DFT results

Be<sub>2</sub>SnSiN<sub>4</sub> (space group No. 82); r²SCAN; formation energy: -0.87 eV/atom
zinc titanium oxide (Zn<sub>2</sub>Ti<sub>5</sub>O<sub>12</sub>) (space group No. 148); r²SCANh; formation energy: -2.97 eV/atom